DFT results

SrAl<sub>4</sub> (No. 139)
functional: GGA-PBEsol
lowest optical phonon at the zone centre (negative if imaginary): 68.22 cm⁻¹
resistivity from phonons at 300 K (in the basal plane): 16.35 μΩ cm
resistivity from phonons at 300 K (along c): 46.28 μΩ cm
electron-phonon coupling constant λ: 0.339
electrons' mean free path at 300 K: 10.72 nm

AgCuSe (Cmcm), +1.8% shear strain between [001] and [100]
functional: r²SCAN
lowest optical phonon at the zone centre (negative if imaginary): 19.21 cm⁻¹